DFT results

r²SCAN, harmonic gives ZrNiAu (I4mm) a ratio of the lowest phonon gap's upper edge to its lower (1 if there is no gap) by r2SCAN of 1.05, a zero-point energy by r2SCAN of 24.7 meV per atom and a vibrational entropy at 298 K by r2SCAN of 116.1 J/(mol K).
r²SCAN, harmonic gives Ti2Ir4BeZn (R-3m) (element: Zn) a ratio of the lowest phonon gap's upper edge to its lower (1 if there is no gap) by r2SCAN of 1.12, a zero-point energy by r2SCAN of 38.5 meV per atom, a vibrational entropy at 298 K by r2SCAN of 230.4 J/(mol K), a mean frequency of Zn's vibrations by r2SCAN of 199 cm⁻¹, a mean force constant of Zn by r2SCAN of 160 N/m and a root-mean-square displacement of Zn along one axis at 0 K by r2SCAN of 0.0376 Å.
r²SCAN, harmonic predicts that GaGeO3 (P-31m) has a ratio of the lowest phonon gap's upper edge to its lower (1 if there is no gap) by r2SCAN of 1.17, a zero-point energy by r2SCAN of 73.5 meV per atom and a vibrational entropy at 298 K by r2SCAN of 84.0 J/(mol K).
r²SCAN+rVV10, harmonic gives α-BeCl2 (Ibam) a ratio of the lowest phonon gap's upper edge to its lower (1 if there is no gap) by r2SCAN of 1.25, a zero-point energy by r2SCAN of 54.7 meV per atom and a vibrational entropy at 298 K by r2SCAN of 79.5 J/(mol K). Measurements on BeCl2 (Ibam) find a standard entropy of 82.7 J/(mol K) (orthorhombic, 298 K).
r²SCAN, harmonic gives Ca4SnS5 (C2/m) a ratio of the lowest phonon gap's upper edge to its lower (1 if there is no gap) by r2SCAN of 1, a zero-point energy by r2SCAN of 33.6 meV per atom and a vibrational entropy at 298 K by r2SCAN of 312 J/(mol K).
r²SCAN, harmonic gives CaTi4Sn3O12 (Pmmn) a ratio of the lowest phonon gap's upper edge to its lower (1 if there is no gap) by r2SCAN of 1, a zero-point energy by r2SCAN of 62.4 meV per atom and a vibrational entropy at 298 K by r2SCAN of 428 J/(mol K).
r²SCAN, harmonic gives TiNi11Be8 (P4/mmm) a ratio of the lowest phonon gap's upper edge to its lower (1 if there is no gap) by r2SCAN of 1.65, a zero-point energy by r2SCAN of 60.8 meV per atom, a vibrational entropy at 298 K by r2SCAN of 386 J/(mol K) and a harmonic heat capacity per volume at 298 K by r2SCAN of 3.59 MJ/(m³·K).
r²SCAN, harmonic gives Ca3Sn2N2 (I4/mmm) a ratio of the lowest phonon gap's upper edge to its lower (1 if there is no gap) by r2SCAN of 1.4, a zero-point energy by r2SCAN of 41.9 meV per atom and a vibrational entropy at 298 K by r2SCAN of 210.7 J/(mol K).